DFT results

PBEsol run on Pb5Hg2S4Se3 (R3m, no. 160) finished: volume of the unit cell (hexagonal axes) = 1056 Å³, number of formula units Z = 3, volume per atom = 25.14 Å³
r2SCAN+rVV10 run on SnSb4Te7 (P-3m1, no. 164) finished: unit-cell volume (12 atoms) = 391.2 Å³
r2SCAN run on Cu10AuAg5 (Immm, no. 71) finished: unit cell volume (Z = 2) = 439.8 Å³
r2SCAN run on ScYO4 (Cm, no. 8) finished: unit-cell volume (Z = 2) = 141.3 Å³, volume per atom = 11.78 Å³
PBEsol run on SnAl2SrO6 (R3, no. 146) finished: unit cell volume (hexagonal axes) = 319.6 Å³, number of atoms in the cell = 30
r2SCAN run on ZrMgSc (I4/mmm, no. 139) finished: cell volume (12 atoms) = 301.6 Å³
PBE run on ScBN2 (P3m1, no. 156) finished: unit cell volume = 41.26 Å³, number of formula units Z = 1
r2SCAN run on ordered Ti2Ge0.5Si0.5 (P4/mcc, no. 124) finished: unit cell volume = 189.4 Å³, number of atoms in the cell = 12
r2SCAN run on Al2Sr3As4 (C2/c, no. 15) finished: volume of the unit cell = 970.6 Å³, number of atoms in the cell = 36, volume per atom = 26.96 Å³
r2SCAN run on PbIrBa (P4/nmm, no. 129) finished: volume of the unit cell = 177.7 Å³, number of atoms in the cell = 6, volume per atom = 29.62 Å³
HSE06 run on Ti2V2C3N (Cmmm) finished: unit cell volume = 148.0 Å³, number of atoms in the cell = 16
r2SCAN run on CuP2 (copper diphosphide) (P21/c, no. 14) finished: unit cell volume (Z = 4) = 191.8 Å³, volume per atom = 15.98 Å³
r2SCAN run on NbCr2B4 (Immm) finished: unit cell volume (Z = 2) = 122.2 Å³, volume per atom = 8.729 Å³
r2SCAN run on hexagonal diiron phosphide finished: unit cell volume (Z = 3) = 98.55 Å³
PBEsol run on Zr3NbCN3 (P4/mmm) finished: volume of the unit cell (8 atoms) = 93.13 Å³
r2SCAN+rVV10 run on HfCu (P4/nmm) finished: volume of the unit cell (Z = 2) = 65.94 Å³